Ca2Al2Hf2O9 in Pbcn, interstitial H
functional: HSE06 hybrid DFT
remark: further charges may be stable
transition level (1−/1+) above Ev: 4.47 eV
transition level (1−/1+) below Ec: 2.37 eV

a-TeO₂, Ge dopant on a Te site, site-averaged
functional: r2SCAN meta-GGA
remark: the same calculation in HSE06 failed its lab check; a learned potential made the glass
donor level (0/1+) above Ev: 0.28 eV
acceptor level (1−/0) above Ev: 2.54 eV
double acceptor level (2−/1−) above Ev: 1.26 eV
transition level (2−/0) above Ev: 1.90 eV

m-hafnium dioxide, complex of a Lu dopant on a Hf site and a Lu dopant on a Hf site
functional: HSE06 hybrid DFT
remark: the host may rearrange around Lu_Hf–Lu_Hf(0)
transition level (2−/0) above Ev: 1.16 eV
transition level (2−/0) below Ec: 4.53 eV

cadmium tin phosphide chalcopyrite, native Sn interstitial
functional: r2SCAN+rVV10 with HSE06 band edges
remark: further charges may be stable
double donor level (1+/2+) above Ev: 0.82 eV
double donor level (1+/2+) below Ec: 0.38 eV
donor level (0/1+) above Ev: 0.91 eV
donor level (0/1+) below Ec: 0.29 eV